LaBi3O4I4 (Amm2), (010) surface
functional: r2SCAN+rVV10
surface electron affinity (semilocal DFT): 3.80 eV
surface semilocal ionization energy: 5.86 eV